Simulation summary

Calculations on Na2In2AsP (space group P-1) with HSE06 yield a unit cell volume of 313.9 Å³ and a number of atoms in the cell of 12.

With r²SCAN, we obtain for Al2 Cu2 Y1 Zr1 (space group P-6m2) a unit cell volume of 110.4 Å³, a number of atoms in the cell of 6 and a volume per atom of 18.40 Å³.

Calculations on L12-ordered CoNi3 with r²SCAN yield a unit cell volume of 42.30 Å³, a number of atoms in the cell of 4 and a volume per atom of 10.57 Å³.

With r²SCAN, we obtain for B2 V1 (space group R-3m) a unit cell volume (hexagonal axes, Z = 6) of 149.0 Å³ and a volume per atom of 8.280 Å³.

Calculations on TiV3Pb2Ge2 (space group P3m1) with r²SCAN yield a unit cell volume of 152.8 Å³ and a number of atoms in the cell of 8.

With r2SCAN+rVV10, we obtain for Cd1 Mg2 Se5 Zn2 (space group Imm2) a unit cell volume (20 atoms) of 499.4 Å³ and a volume per atom of 24.97 Å³.

Calculations on AlIn2Ga3P6 (space group Cm) with r²SCAN yield a unit cell volume (Z = 2) of 533.9 Å³.

Calculations on Ge8 Mo1 V3 (space group Immm) with PBEsol yield a unit cell volume of 347.3 Å³ and a number of formula units Z of 2.

With r²SCAN, we obtain for Ge1 O1 Pt1 Sc4 (space group Cmcm) a unit cell volume (Z = 4) of 500.9 Å³.

With r²SCAN, we obtain for B2 Co4 Cr1 Ge1 (space group I4/mcm) a unit cell volume of 319.0 Å³ and a number of formula units Z of 4.

With GFN1-xTB (tight binding), we obtain for diamond-cubic Ge (space group Fd-3m) a unit cell volume (8 atoms) of 195.2 Å³.

Calculations on Mg1 O3 Zn2 (space group P-3m1) with r2SCAN+D3(BJ) yield a unit cell volume of 56.75 Å³ and a number of formula units Z of 1.

Calculations on Ge2 Hf1 O6 (space group C2/c) with r²SCAN yield a unit cell volume of 504.4 Å³ and a number of formula units Z of 4.

With PET-MAD-S 1.6 (machine-learned potential), we obtain for Ba2 In1 Nb1 O6 (space group P4/mmm) a unit cell volume of 144.4 Å³, a number of atoms in the cell of 10 and a volume per atom of 14.44 Å³.

Calculations on Hf3 N6 Nb2 W1 (space group Cmmm) with PET-MAD-S 1.6 (machine-learned potential) yield a unit cell volume (24 atoms) of 266.6 Å³ and a volume per atom of 11.11 Å³.

Calculations on O4 Sb1 Sc1 (space group I4_1md) with r²SCAN yield a unit cell volume of 284.4 Å³ and a number of atoms in the cell of 24.